{"compound": "monoclinic ordered LaAl₀.₇₅Ga₀.₂₅", "space_group": "Cm, No. 8", "method": "r2SCAN", "volume of the unit cell [Å³]": 470.7, "number of atoms in the cell": 16}